Simulation summary

Nb5Ni6Sn6 (Cm); r²SCAN; unit cell volume (34 atoms): 625.9 Å³; volume per atom: 18.41 Å³
rhombohedral GdYIr3Ga (R3m); HSE06; unit-cell volume (hexagonal axes): 321.9 Å³; number of atoms in the cell: 18
rhombohedral Cd5Hg2Se7 (R3m); PET-OMat-S (machine-learned potential); volume of the unit cell (hexagonal axes): 1267 Å³; number of formula units Z: 3; volume per atom: 30.16 Å³
cubic Cd3PbSe4 (Pm-3m); PET-OMat-S (machine-learned potential); unit-cell volume (8 atoms): 202.9 Å³
TiPd2Sb (P4/mmm); LDA; unit cell volume (4 atoms): 63.90 Å³; volume per atom: 15.97 Å³
NaLi2Rh3O6 (C2/m); r²SCAN; volume of the unit cell: 237.7 Å³; number of atoms in the cell: 24
B11 TiAg; r²SCAN; cell volume V: 68.52 Å³; number of atoms in the cell: 4; volume per atom: 17.13 Å³
tetragonal ZrTl2Ga (I4/mmm); PBEsol; cell volume V (8 atoms): 170.0 Å³
SrCu2GeS4 (P3221); r²SCAN; volume of the conventional unit cell (Z = 3): 496.3 Å³
orthorhombic Er6CrCoGa (Immm); PBE; cell volume: 865.4 Å³; number of atoms in the cell: 36
cubic TiPtAuZn (F-43m); r²SCAN; cell volume: 249.1 Å³; number of formula units Z: 4
hexagonal KSr2AsBr2 (P-6m2); PBEsol; volume of the unit cell (Z = 1): 199.5 Å³